DFT results

With Stillinger-Weber (force field), we obtain for HgZn₂SeTe₂ in P3m1 a conventional cell volume of 167.4 Å³ and a number of atoms in the cell of 6.

Calculations on Sr₃Au₂Sn₃Pb in Cm with SOGGA yield a unit-cell volume (18 atoms) of 503.2 Å³.